Simulation summary

DFT-HSE06 predicts that intermetallic Fe4Pt3Pd2 (No. 12) (remark: doubtful: it includes the strain energy of another functional's geometry) has a formation enthalpy of -0.43 eV per atom.
PET-OMat-S (machine-learned potential) gives Mg2Ru2Ga3 (C2/m) a formation enthalpy of -0.22 eV per atom.
DFT-r2SCAN predicts that LiCdNbO4 (lithium cadmium niobium oxide) (No. 63) has a number of electrons in occupied 4d states per Cd atom of 9.9, a mean energy of the filled cadmium 4d states measured from the valence band edge of -5.98 eV, a number of electrons in occupied 4d states per Nb atom of 2.7, a mean energy of the filled niobium 4d states measured from the valence band edge of -2.99 eV, a number of electrons in occupied 2p states per O atom of 5.0 and a mean energy of the filled oxygen 2p states measured from the valence band edge of -1.92 eV.
DFT-PBEsol gives intermetallic MgTaPt2 (No. 25) a volume per atom of 15.9 Å3/atom.
DFT-r2SCAN gives LaInGe (lanthanum indium germanide) (No. 63) an intensity reflection coefficient at 450 nm of 59 %, an intensity reflection coefficient at 550 nm of 60 %, an intensity reflection coefficient at 633 nm of 57 % and an intensity reflection coefficient at 650 nm of 57 %.
DFT-HSE06 gives a (11-20) slab of MgAl10O16 (magnesium aluminum oxide) (No. 160) (outermost layer a half layer of Al4O8, subsurface MgAl6O8, from the bulk band edges) a conduction band minimum below the vacuum level of 1.20 eV.
SCAN gives ReTiSSe3 (No. 156) (remark: doubtful: it includes the strain energy of another functional's geometry) a formation enthalpy of -0.69 eV per atom.
HSE06+SOC gives the Al0.875Ga0.125N/GaN heterojunction, (0001) orientation, at the in-plane lattice constant of GaN (remark: this method failed a lab check: barrier for holes) an Ev(first layer) - Ev(second layer) of -0.474 eV.
r2SCAN+U gives Rb2NiNp3O12 (C2/m) a μ0M of 0.11 T.
r2SCAN+rVV10 predicts that Sr6Bi2SbP (P21/c) has a G of 14.4 GPa, a Young's modulus of elasticity of 37.4 GPa, a transverse contraction ratio of 0.30, a mass per unit volume of 4.62 g/cc, a bulk modulus (K) of 30.2 GPa and a Ranganathan–Ostoja-Starzewski anisotropy index of 0.34.
DFT-HSE06 predicts that N_{Al} in YAl7N8 (yttrium aluminum nitride) (No. 8) (at (0.25, 0.26, 0.51) on the 4b Wyckoff position) (remark: further charges may be stable) has a (2+/0) level relative to the valence band maximum of 1.15 eV, a (2+/0) level's depth below the conduction band minimum of 3.38 eV, an acceptor ionization energy (0/−) of 2.41 eV, a (0/−) level's depth below the conduction band minimum of 2.12 eV, a (−/2−) level relative to the valence band maximum of 3.90 eV and a (−/2−) level's depth below the conduction band minimum of 0.63 eV.
vdW-DF predicts that neutral O_{i} in ZrTi2Sn2S10 (zirconium titanium tin sulfide) (No. 156) (45-atom host supercell) has a computed largest spacing between adjacent energy levels near the Fermi level of 0.245 eV and a computed HOMO-LUMO gap of 0.245 eV.
r2SCAN+rVV10 predicts that a (102) slab of Ba2SnSb3 (barium tin antimonide) (No. 62) has a surface energy γ of 0.50 J/m2.
r2SCAN+U predicts that Cs2NaTiF6 (C2/m) has a magnetic moment per atom of 0.10 Bohr magnetons per atom.
DFT-r2SCAN gives CaLaGaGe (calcium lanthanum gallium germanide) (No. 38) an ε2^inter(3 eV) of 13 and an ε2^inter(5 eV) of 7.8.
r2SCAN+U gives BaCoV2O8 (barium cobalt vanadium oxide) (No. 147) a magnetic moment per atom of 0.08 Bohr magnetons per atom.
r2SCAN+U gives FeBiSrRaO6 (No. 216) a magnitude of the Fe spin magnetic moment with spin-orbit coupling of 3.92 μ_B.
DFT-r2SCAN gives CaLaRh2As2 (calcium lanthanum rhodium arsenide) (No. 44) a N(EF) of 0.56 per eV per atom.
r2SCAN+U+rVV10 predicts that Fe2IrI8 (iron iridium iodide) (No. 8) has an average Fe Bader charge of 1.05 e, an average Ir Bader charge of 0.19 e and an average I Bader charge of -0.29 e.
DFT-r2SCAN predicts that intermetallic RhCuZnGa (No. 216) has a λ_dip (reflectance) of 410 nm and a dip reflectivity R_dip of 29 %.
r2SCAN+rVV10 gives Mo(110) on zircon-structured YPO4(100) a film–substrate separation of 2.06 Å.
DFT-r2SCAN gives Ba8Ag2Zn (C2/m) an elastic stiffness C44 of 6.5 GPa, an elastic stiffness C55 of 4.1 GPa, an elastic stiffness C66 of 9.1 GPa, an elastic stiffness C15 of -1.5 GPa, an elastic stiffness C25 of -0.3 GPa and an elastic stiffness C35 of -1.8 GPa.
MS-B86bl predicts that TlSeS (No. 14) has a directionally averaged hole effective mass (harmonic mean) of 0.515 m₀.
DFT-r2SCAN gives K3VO2S2 (P21/c) an electron DOS effective mass of 3.5 m₀, an effective density of states at the conduction band edge at 300 K of 1.7e+20 cm⁻³, an energy separation between the two lowest conduction bands of 0.00 eV, a hole eff. mass of 12 m₀, a hole DOS mass mdh of 7.2 m₀ and an effective DOS Nv (T = 300 K) of 4.8e+20 cm⁻³.